First-principles data

MnAu8Zn2 in C2/m by r²SCAN => field gradient Vzz (Mn) -1.62 ×10²¹ V/m², field gradient's asymmetry (Mn) 0.38, quadrupole coupling size (Mn) 12.9 MHz, highest NQR line (Mn) 3.77 MHz, field gradient Vzz (Zn) 1.98 ×10²¹ V/m², field gradient's asymmetry (Zn) 0.65
Ba2MgF6 in I4/mmm, -0.75% biaxial strain in the (001) plane by GGA-PBEsol => lowest optical phonon at the zone centre (negative if imaginary) 76.72 cm⁻¹, mean electronic relative permittivity 2.567, long-wavelength refractive index (mean over directions) 1.602, birefringence (extraordinary less ordinary index) -0.012
fluorite CaF2, missing Ca atom paired with the F self-interstitial (v_{Ca}–F_{i}) by r²SCAN (remark: the host may rearrange around v_Ca(0)) => binding energy (positive if they attract) (v_Ca(0) + F_i(0) → v_Ca–F_i(0)) 0.93 eV
GdIn in Pmmm by r²SCAN => magnetic moment 0.00 μB per atom
Cs2PuCl6 in P-3m1 by r²SCAN+U => sizes of spin moments (with spin-orbit coupling, Pu) 3.68 μB, net spin moment (with spin-orbit coupling) 3.86 μB per formula unit
ordered Bi2Se0.25S1.25Te1.5 in Pm by HSE06+D3(BJ) (remark: doubtful: differences from other cells or methods may come from unequal k-meshes, smearings or other settings) => calculated band gap 0.72 eV
C19H14NOPS in P-1 by r²SCAN with spin–orbit coupling => valence spin splitting 0.00 meV, valence spin splitting coefficient α 0.00 eV Å, conduction spin splitting 0.00 meV, conduction spin splitting coefficient α 0.00 eV Å
β-CdP2, missing P atom (v_{P}), site 8b at 0.02 0.02 0.63 by r²SCAN with HSE06 band edges (remark: further charges may be stable) => zero phonon line (hole capture at charge -1) 1.10 eV, relaxation energy (hole capture at charge -1) 0.24 eV, mean phonon energy (hole capture at charge -1) 21 meV, classical barrier to nonradiative capture (hole capture at charge -1) 0.77 eV, emission peak if radiative (hole capture at charge -1) 0.86 eV, emission width at 300 K (hole capture at charge -1) 0.27 eV
P6/mmm LaZn5(0001) on P63/mmc Ti2AlC(0001) by r²SCAN+rVV10 => work of separation 4.23 J/m², shortest distance across 2.70 Å, contact potential -0.01 eV
CaNiAsN in P4/nmm, Ti substitutional on Ca (Ti_{Ca}), 1 in 8 by GGA-PBEsol => substitution energy 0.52 eV
Pb3SeTe2 in P-3m1 by r²SCAN => density 8.015 g/cm³, mean distance to the nearest neighbour 3.196 Å, lattice constant a 4.538 Å, lattice constant c 22.21 Å, mean distance from the Pb site to its 6 nearest neighbours 3.209 Å
LiTlCdSe3 in Cm by r²SCAN+rVV10 => shear modulus 13 GPa, Young's modulus 35 GPa
CeRhAs in Pnma by r²SCAN (remark: without LO-TO splitting) => highest zone-center phonon 256 cm⁻¹
Cr2Al3 in P4132 by r²SCAN => volume 14.5 Å³ per atom
ZnIr2S4 in Fd-3m, (100) surface, ending in half a plane of Zn over 2 S by r²SCAN => mean surface energy 1.12 J/m², filled surface states above valence top 0.44 eV, empty surface states below conduction bottom 0.21 eV, mean tensile surface stress averaged over directions -0.3 N/m
MgZrTiO5 in Cmc21 by SevenNet-0 (machine-learned potential) => shear modulus (Hill average) 55.52 GPa, Young's modulus (Hill average) 147.0 GPa, Poisson's ratio (Hill average) 0.324
Dy5Ni2Sb in I4/mcm by r²SCAN => electrons per atom (filled shells, Sb 5p) 3.8, band centre from the Fermi level (filled shells, Sb 5p) -3.17 eV
ZrZn–6H-SiC (0001) interface by r²SCAN with HSE06 band edges (remark: this method failed its lab check) => electron barrier 0.98 eV, hole barrier 1.93 eV
Cd2SiGeN4 in I-4, 3 + 3 superlattice by TM => volume 12.4 Å³ per atom
FrLiI2 in P4/nmm by r²SCAN+rVV10 => calculated least direct gap 4.36 eV, calculated band gap with spin-orbit coupling 3.94 eV, calculated least direct gap with spin-orbit coupling 4.01 eV
SrBi7Ti6O24 in P1 by r²SCAN => magnetisation 0.024 T
TaRhCo4 in F-43m by MACE-MPA-0 (machine-learned potential) => lowest optical phonon at the zone centre (negative if imaginary) 96.56 cm⁻¹
Cu2HgSiTe2Se2 in C2, Cu vacancy by HSE => transition level above valence band (0/-1) 0.02 eV, transition level below conduction band (0/-1) 0.82 eV
BaSe2 in C2/c, Br substitutional on Se (Br_{Se}), in the growth that favours it most by r²SCAN+rVV10 with HSE06 band edges => formation energy with Fermi level at valence band top (charge +1) 0.12 eV, formation energy with Fermi level at valence band top (charge -1) 1.44 eV
ScTiCu4In2 in P4/mmm by SCAN => density of states within about 0.2 eV of the Fermi level 0.282 states/eV per atom
Cr (110)/K-terminated KMgF3 (001) (cubic perovskite type) by r²SCAN+rVV10 (remark: this method failed a lab check: a work of adhesion's change between two substrates) => work of separation 0.370 J/m², work of adhesion (at most twice the metal's surface energy) 0.373 J/m², contact angle 152 degrees
anti-K2NiF4-type Ca4Bi2O, F substitutional on O (F_{O}) by HSE => transition level above valence band (+1/0) 1.43 eV, transition level below conduction band (+1/0) 0.00 eV
La3IrZn3 in C2/m by r²SCAN => permittivity at 633 nm (ε1) -4.7, permittivity at 633 nm (ε2) 18
Mn3PtO8 in R-3m, at 300 K by r²SCAN+U+rVV10 => lattice thermal conductivity 61 W/(m K), isotopically pure lattice thermal conductivity 61 W/(m K), lattice thermal conductivity in 100 nm grains 26 W/(m K), lattice thermal diffusivity 23 mm²/s, isochoric heat capacity 2.66 MJ/(m³ K), heat capacity weighted anharmonic linewidth percent of frequency 0.33
WSe2/ZrSeS bilayer by r²SCAN+rVV10 => binding energy 15.50 meV/Å², spacing 3.407 Å, interface dipole -0.088 eV
Sr6PtAg in Amm2 by PET-OMat-S (machine-learned potential) => lowest optical phonon at the zone centre (negative if imaginary) 31.98 cm⁻¹
ordered In1.75Ga0.25O3 in C2/c, Mg substitutional on Ga (Mg_{Ga}) by DD-RSH-CAM (remark: further charges may be stable) => transition level above valence band (0/-1) 1.65 eV, transition level below conduction band (0/-1) 2.10 eV